Crystal & Symmetry & Case & Functional & Result \\
\hline
Heusler AlCo$_2$Ta & - & +0.5% biaxial strain in the (001) plane & PBEsol+DMFT & electronic specific heat coefficient 19.980 mJ/(mol K²) \\
titanium niobium tin nitride Ti$_3$NbSn$_2$N$_2$ & P3m1, no. 156 & - & r2SCAN meta-GGA & energy above the convex hull 76 meV per atom; E$_{coh}$ 5.62 eV atom⁻¹; DOS at E$_F$ 0.58 per eV per atom; bare Sommerfeld coefficient 10.88 mJ/(mol K²); density 7.07 g/cm3; energy of formation including the spin-orbit interaction -1.042 eV atom⁻¹ \\